Simulation summary

AlMn2O6 (P-31m) by MACE-MPA-0 (machine-learned potential) -> unit cell volume 84.92 Å³, number of atoms in the cell 9
CoO6PtY2 (P2_1/c) by r2SCAN+U -> cell volume 231.2 Å³, number of formula units Z 2, volume per atom 11.56 Å³
KCu4S3 (P4/mmm) by r2SCAN meta-GGA -> unit cell volume (8 atoms) 138.2 Å³, volume per atom 17.28 Å³
Ta4W3 (P6/mmm) by r2SCAN+SOC -> unit cell volume (7 atoms) 123.6 Å³
SnPtS4 (P-4m2) by HSE06 hybrid DFT -> unit cell volume (Z = 4) 525.5 Å³
SSe2Te5Zn8 (Pmm2) by DFT (PBEsol) -> volume of the conventional unit cell (16 atoms) 405.4 Å³
Al2Mo3Ti3 (R32) by DFT (PBEsol) -> volume of the unit cell (hexagonal axes) 368.8 Å³, number of formula units Z 3
RuGa2 (Fddd) by DFT (PBEsol) -> unit cell volume 335.0 Å³, number of atoms in the cell 24, volume per atom 13.96 Å³
TaNb3N4 (P3m1) by MACE-MPA-0 (machine-learned potential) -> cell volume (8 atoms) 103.0 Å³
O6Sn2Th (P-31m) by r2SCANh -> unit cell volume 124.2 Å³, number of atoms in the cell 9
cinnabar-type CdTe (P3_221) by CHGNet 0.3.0+D3(BJ) (machine-learned potential) (remark: doubtful: it relaxed to a cell whose proportions differ from the given one's by over 8%) -> volume of the unit cell 185.2 Å³, number of formula units Z 3, volume per atom 30.86 Å³
PbS3Sn2 (Immm) by SevenNet-0 (machine-learned potential) -> cell volume 308.1 Å³, number of formula units Z 2, volume per atom 25.67 Å³
Mg2Sc2O5 (P63/mmc) by MACE-MPA-0 (machine-learned potential) -> volume of the conventional unit cell (Z = 2) 225.5 Å³
B2 AlRu by DFT (PBE) -> unit-cell volume 27.09 Å³, number of atoms in the cell 2, volume per atom 13.55 Å³
Bi2MoO6 (C2/m) by r2SCAN meta-GGA -> cell volume (Z = 4) 495.2 Å³
NO2Zr6 (P-31m) by r2SCAN meta-GGA -> cell volume V 143.4 Å³, number of atoms in the cell 9, volume per atom 15.93 Å³
D019 SnTi3 (P6_3/mmc) by DFT (PBEsol) -> cell volume 138.7 Å³, number of formula units Z 2, volume per atom 17.34 Å³
AgBa6Pt (C2) by r2SCAN meta-GGA -> unit-cell volume (16 atoms) 859.0 Å³
La4SiGeS2 (I-4m2) by DFT-LDA -> volume of the conventional unit cell 421.0 Å³, number of atoms in the cell 16
AgAl2Au3 (Amm2) by MACE-MPA-0 (machine-learned potential) -> volume of the unit cell 202.6 Å³, number of formula units Z 2
AlAsGaN (P222_1) by r2SCAN meta-GGA -> volume of the unit cell (8 atoms) 128.4 Å³
AuBaInSb (Cmcm) by r2SCAN+rVV10 -> conventional cell volume 462.1 Å³, number of formula units Z 4
Cd3Cs2S4 (C222) by r2SCAN meta-GGA -> unit cell volume (54 atoms) 1617 Å³
L12 TiZn3 (Pm-3m) by DFT-LDA -> unit cell volume 55.33 Å³, number of atoms in the cell 4